{"compound": "MgCd2BeS4", "space_group": "Pm, #6", "method": "r2SCAN meta-GGA", "mean distance d_avg of the 4 nearest atoms from the Be site [Å]": 2.208}